Q: What does r2SCAN+rVV10 give for K2CuIBr6 in #139?
A: The ab-plane effective electron mass is 0.19 m_0 and the electron effective mass me* along the c direction is 2.4 m_0.

Q: What does DFT (r2SCAN) give for Ba2NH in #166?
A: The ab-plane effective electron mass is 0.88 m_0 and the electron effective mass me* along the c direction is 1.0 m_0.

Task: estimate the r2SCAN+rVV10 result for Ac2GeCl2 in P-3m1.
Answer: ab-plane effective electron mass 0.35 m_0 and electron effective mass me* along the c direction 0.56 m_0

Q: What does DFT (r2SCAN) give for K2HgO2 in I4/mmm?
A: The ab-plane effective electron mass is 0.70 m_0 and the electron effective mass me* along the c direction is 12 m_0.

Q: What does r2SCAN+U give for perovskite ErCrO3?
A: The a-axis electron effective mass is 1.3 m_0, the electron effective mass me* along the c direction is 1.3 m_0 and the electron mass parallel to the b-axis is 1.6 m_0.

Task: estimate the DFT (r2SCAN) result for ordered Sr0.75Ca0.25SnO3 in #6.
Answer: electron mass 3° off the c-axis 0.35 m_0, electron mass parallel to the b-axis 0.39 m_0 and effective mass of conduction electrons along a direction inclined 3° to the reciprocal lattice vector a* 0.42 m_0

Q: What does DFT (r2SCAN) give for Mg2ZnWN4 in #121?
A: The ab-plane effective electron mass is 0.37 m_0 and the electron effective mass me* along the c direction is 3.8 m_0.

Q: What does r2SCAN+rVV10 give for Tl2HfI4Cl2 in #12?
A: The electron mass parallel to the b-axis is 0.70 m_0, the electron mass 6° off the c-axis is 0.82 m_0 and the effective mass of conduction electrons along a direction inclined 6° to the reciprocal lattice vector a* is 3.9 m_0.

Q: What does r2SCAN+U give for LiCaMoF6 in #102?
A: The ab-plane effective electron mass is 3.1 m_0 and the electron effective mass me* along the c direction is 4.0 m_0.

Task: estimate the r2SCAN+rVV10 result for HfI4 in #15.
Answer: effective electron mass m*e (∥ [10−1]) 1.3 m_0, effective electron mass at 7° to the [101] direction 2.2 m_0 and electron mass parallel to the b-axis 3.5 m_0

Task: estimate the r2SCAN+U+rVV10 result for Mg2VBr6 in #162.
Answer: ab-plane effective electron mass 6.6 m_0 and electron effective mass me* along the c direction 4.2 m_0

Q: What does r2SCAN+rVV10 give for C3H3N3S3 in #2?
A: The electron effective mass at 18° from the normal to the ac plane is 1.8 m_0, the effective electron mass at 27° to the [10−1] direction is 1.8 m_0 and the effective electron mass at 10° to the [1−11] direction is 3.6 m_0.